{"compound": "Sn3TeSe2", "space_group": "P-3m1", "method": "r2SCAN+rVV10", "elastic constant (C11) [GPa]": 94.3, "elastic constant (C12) [GPa]": 25.1, "elastic constant (C13) [GPa]": 39.8, "elastic constant (C33) [GPa]": 76.5, "elastic constant (C44) [GPa]": 51.1, "elastic constant (C14) [GPa]": 22.2}
{"compound": "Ba3CrHf2O9", "space_group": "C2/m", "method": "r2SCAN+U", "elastic constant (C46) [GPa]": 3.3}
{"compound": "Al2Fe2Y2C", "space_group": "C2/m, No. 12", "method": "DFT-r2SCAN", "elastic constant (C46) [GPa]": -12.1}
{"compound": "Rh2HfY", "space_group": "P4/mmm, No. 123", "method": "DFT-r2SCAN", "elastic constant (C11) [GPa]": 190, "elastic constant (C12) [GPa]": 125, "elastic constant (C13) [GPa]": 117, "elastic constant (C33) [GPa]": 199, "elastic constant (C44) [GPa]": 43.1, "elastic constant (C66) [GPa]": 44.7}